compound; space group; functional; result
Os4TaHfSc2; No. 123; DFT (r2SCAN); "lowest principal value of ρe-ph at room temperature from the r2SCAN functional 3.61 μΩ·cm; ρ_max/ρ_min over crystal directions in r2SCAN 1.01; ρph(77 K) from Ziman's formula with r2SCAN 0.56 μΩ·cm; temperature coefficient of the phonon-limited resistivity at room temperature in r2SCAN 0.364 % per K; electron momentum relaxation time at room temperature (Drude model) 49.5 fs; r2SCAN plasma frequency 5.21 eV"
Hg4MgEr3; No. 229; DFT (r2SCAN); "lowest principal value of ρe-ph at room temperature from the r2SCAN functional 31.71 μΩ·cm; ρ_max/ρ_min over crystal directions in r2SCAN 1.00; ρph(77 K) from Ziman's formula with r2SCAN 7.04 μΩ·cm; temperature coefficient of the phonon-limited resistivity at room temperature in r2SCAN 0.341 % per K; electron transport lifetime τtr at room temperature (Drude model, r2SCAN) 10.7 fs; r2SCAN plasma frequency 3.80 eV"